Calculated properties

formula  symmetry  system  theory  Na–host binding energy for a single guest atom [eV]  ΔV on adding one Na atom [Å3]  intercalation voltage for one added Na atom [V]  total magnetic moment of the cell with one extra Na atom relative to the pristine cell [μ_B]  onset potential for sodium insertion [V]
Na2Si2O5  P21/c  interstitial Na  DFT-r2SCAN  -1.70  27.2  -1.70  0.00  -1.70